We ran r2SCAN + spin-orbit coupling on electron carriers in rhombohedral HgAsP (R3m, No. 160) (remark: The undoped crystal's own electrons and holes change the coefficient by 10 μV/K or more up to 10¹⁸ per cm³ at 600 K and up to 10¹⁹ at 900 K, and the second set's often at heavier doping and lower temperature too. Those values hang on the gap, and on giving electrons and holes the same relaxation time. r2SCAN usually makes a gap too narrow. HSE06 gives these bands a gap of 0.70 eV) and found that its peak thermoelectric power factor per relaxation time at room temperature for a thermopower magnitude of 100 μV/K or more is 19 ×10¹⁰ W/(m K² s).

We ran r2SCAN + spin-orbit coupling on electron carriers in monoclinic Bi$_3$O$_4$Cl (C2/c, No. 15) and found that its maximum S²σ/τ at room temperature is 4.5 ×10¹⁰ W/(m K² s), its maximum S²σ/τ at 600 K is 9.1 ×10¹⁰ W/(m K² s) and its maximum S²σ/τ at 900 K is 13 ×10¹⁰ W/(m K² s).

When electron carriers in rhombohedral HfNCl (R$\bar{3}$m, No. 166) is calculated with HSE06 + spin-orbit coupling, the maximum S²σ/τ at room temperature is 13 ×10¹⁰ W/(m K² s), the maximum S²σ/τ at 600 K is 27 ×10¹⁰ W/(m K² s) and the maximum S²σ/τ at 900 K is 39 ×10¹⁰ W/(m K² s).

We ran HSE06 + spin-orbit coupling on p-type transport in cubic Ba$_4$AgSb$_3$O$_{12}$ (Im$\bar{3}$m, No. 229) and found that its maximum S²σ/τ at room temperature is 8.7 ×10¹⁰ W/(m K² s), its maximum S²σ/τ at 600 K is 24 ×10¹⁰ W/(m K² s) and its maximum S²σ/τ at 900 K is 32 ×10¹⁰ W/(m K² s).

When electron carriers in monoclinic NbSb$_2$ (C2/m, No. 12) is calculated with HSE06 + spin-orbit coupling, the maximum S²σ/τ at room temperature is 10 ×10¹⁰ W/(m K² s), the maximum S²σ/τ at 600 K is 24 ×10¹⁰ W/(m K² s) and the maximum S²σ/τ at 900 K is 30 ×10¹⁰ W/(m K² s).

We ran HSE06 + spin-orbit coupling on electron carriers in trigonal Zn$_2$GeF$_6$ (P$\bar{3}$1m, No. 162) and found that its maximum S²σ/τ at room temperature is 3.3 ×10¹⁰ W/(m K² s), its maximum S²σ/τ at 600 K is 9.1 ×10¹⁰ W/(m K² s) and its maximum S²σ/τ at 900 K is 19 ×10¹⁰ W/(m K² s).

When electrons in Y3CuGeS7 (P63) is calculated with r2SCAN + spin-orbit coupling, the maximum S²σ/τ at room temperature is 17 ×10¹⁰ W/(m K² s), the maximum S²σ/τ at 600 K is 31 ×10¹⁰ W/(m K² s) and the maximum S²σ/τ at 900 K is 35 ×10¹⁰ W/(m K² s).

When electron carriers in orthorhombic Ba$_4$InNbO$_8$ (Cmmm, No. 65) is calculated with HSE06 + spin-orbit coupling, the peak thermoelectric power factor per relaxation time at room temperature for a thermopower magnitude of 100 μV/K or more is 5.2 ×10¹⁰ W/(m K² s).

When electrons in Ba2Si3O8 (P21) is calculated with r2SCAN + spin-orbit coupling, the maximum S²σ/τ at room temperature is 2.9 ×10¹⁰ W/(m K² s), the maximum S²σ/τ at 600 K is 7.9 ×10¹⁰ W/(m K² s) and the maximum S²σ/τ at 900 K is 12 ×10¹⁰ W/(m K² s).

We ran HSE06 + spin-orbit coupling on p-type transport in orthorhombic ZnGeAsP (I2$_1$2$_1$2$_1$, No. 24) and found that its maximum S²σ/τ at room temperature is 9.9 ×10¹⁰ W/(m K² s), its maximum S²σ/τ at 600 K is 34 ×10¹⁰ W/(m K² s) and its maximum S²σ/τ at 900 K is 67 ×10¹⁰ W/(m K² s).

We ran HSE06 + spin-orbit coupling on electrons in IrAsS4 (C2/m) and found that its maximum S²σ/τ at room temperature is 5.0 ×10¹⁰ W/(m K² s), its maximum S²σ/τ at 600 K is 16 ×10¹⁰ W/(m K² s) and its maximum S²σ/τ at 900 K is 27 ×10¹⁰ W/(m K² s).

When p-type transport in hexagonal SrYSi$_4$N$_7$ (P6$_3$mc, No. 186) is calculated with HSE06 + spin-orbit coupling, the maximum S²σ/τ at 600 K is 29 ×10¹⁰ W/(m K² s) and the maximum S²σ/τ at 900 K is 37 ×10¹⁰ W/(m K² s).

When electron carriers in orthorhombic Ca$_2$AlF$_7$ (Pnma, No. 62) is calculated with HSE06 + spin-orbit coupling, the maximum S²σ/τ at room temperature is 3.2 ×10¹⁰ W/(m K² s), the maximum S²σ/τ at 600 K is 8.9 ×10¹⁰ W/(m K² s) and the maximum S²σ/τ at 900 K is 16 ×10¹⁰ W/(m K² s).

When electron carriers in spinel Sn$_3$N$_4$ is calculated with HSE06 + spin-orbit coupling, the maximum S²σ/τ at room temperature is 1.5 ×10¹⁰ W/(m K² s), the maximum S²σ/τ at 600 K is 4.1 ×10¹⁰ W/(m K² s) and the maximum S²σ/τ at 900 K is 7.4 ×10¹⁰ W/(m K² s).

We ran r2SCAN + spin-orbit coupling on p-type transport in orthorhombic MgCd$_2$Se$_3$ (Imm2, No. 44) and found that its maximum S²σ/τ at room temperature is 8.5 ×10¹⁰ W/(m K² s), its maximum S²σ/τ at 600 K is 27 ×10¹⁰ W/(m K² s) and its maximum S²σ/τ at 900 K is 50 ×10¹⁰ W/(m K² s).

When electron carriers in rhombohedral CdGaSbTe (R3m, No. 160) is calculated with HSE06 + spin-orbit coupling, the peak thermoelectric power factor per relaxation time at room temperature for a thermopower magnitude of 100 μV/K or more is 0.83 ×10¹⁰ W/(m K² s) and the peak thermoelectric power factor per relaxation time at 600 K for a thermopower magnitude of 100 μV/K or more is 2.7 ×10¹⁰ W/(m K² s).

We ran HSE06 + spin-orbit coupling on electron carriers in orthorhombic Ba$_3$GeO$_4$ (Pmn2$_1$, No. 31) and found that its maximum S²σ/τ at room temperature is 11 ×10¹⁰ W/(m K² s), its maximum S²σ/τ at 600 K is 26 ×10¹⁰ W/(m K² s) and its maximum S²σ/τ at 900 K is 35 ×10¹⁰ W/(m K² s).

When p-type transport in hexagonal BaAgAs (P6$_3$/mmc, No. 194) is calculated with r2SCAN + spin-orbit coupling (remark: The undoped crystal's own electrons and holes change the coefficient by 10 μV/K or more up to 10¹⁸ per cm³ at 600 K and up to 10¹⁹ at 900 K, and the second set's often at heavier doping and lower temperature too. Those values hang on the gap, and on giving electrons and holes the same relaxation time. r2SCAN usually makes a gap too narrow. HSE06 gives these bands a gap of 0.65 eV), the peak thermoelectric power factor per relaxation time at room temperature for a thermopower magnitude of 100 μV/K or more is 4.3 ×10¹⁰ W/(m K² s).

When electron carriers in cubic Pb$_7$SnTe$_8$ (Fm$\bar{3}$m, No. 225) is calculated with HSE06 + spin-orbit coupling, the peak thermoelectric power factor per relaxation time at room temperature for a thermopower magnitude of 100 μV/K or more is 4.0 ×10¹⁰ W/(m K² s), the peak thermoelectric power factor per relaxation time at 600 K for a thermopower magnitude of 100 μV/K or more is 13 ×10¹⁰ W/(m K² s) and the peak thermoelectric power factor per relaxation time at 900 K for a thermopower magnitude of 100 μV/K or more is 48 ×10¹⁰ W/(m K² s).

When holes in antiperovskite Li3OBr (Pm-3m) is calculated with HSE06 + spin-orbit coupling, the maximum S²σ/τ at room temperature is 30 ×10¹⁰ W/(m K² s), the maximum S²σ/τ at 600 K is 77 ×10¹⁰ W/(m K² s) and the maximum S²σ/τ at 900 K is 110 ×10¹⁰ W/(m K² s).

We ran HSE06 + spin-orbit coupling on electron carriers in double perovskite LiBa$_2$ReO$_6$ and found that its maximum S²σ/τ at room temperature is 13 ×10¹⁰ W/(m K² s), its maximum S²σ/τ at 600 K is 31 ×10¹⁰ W/(m K² s) and its maximum S²σ/τ at 900 K is 40 ×10¹⁰ W/(m K² s).

We ran HSE06 + spin-orbit coupling on p-type transport in anti-Ruddlesden-Popper Ca$_4$Sb$_2$O (I4/mmm, No. 139) and found that its maximum S²σ/τ at room temperature is 4.8 ×10¹⁰ W/(m K² s), its maximum S²σ/τ at 600 K is 13 ×10¹⁰ W/(m K² s) and its maximum S²σ/τ at 900 K is 22 ×10¹⁰ W/(m K² s).

We ran r2SCAN + spin-orbit coupling on electron carriers in Dion–Jacobson layered perovskite RbCa$_2$Ta$_3$O$_{10}$ and found that its peak thermoelectric power factor per relaxation time at 600 K for a thermopower magnitude of 100 μV/K or more is 8.2 ×10¹⁰ W/(m K² s) and its peak thermoelectric power factor per relaxation time at 900 K for a thermopower magnitude of 100 μV/K or more is 21 ×10¹⁰ W/(m K² s).

We ran r2SCAN + spin-orbit coupling on electrons in BaAl2P2 (P21/c) (remark: The undoped crystal's own electrons and holes change the coefficient by 10 μV/K or more up to 10¹⁸ per cm³ at 900 K, and the second set's often at heavier doping and lower temperature too. Those values hang on the gap, and on giving electrons and holes the same relaxation time. r2SCAN usually makes a gap too narrow. HSE06 gives these bands a gap of 1.56 eV) and found that its maximum S²σ/τ at room temperature is 12 ×10¹⁰ W/(m K² s), its maximum S²σ/τ at 600 K is 29 ×10¹⁰ W/(m K² s) and its maximum S²σ/τ at 900 K is 41 ×10¹⁰ W/(m K² s).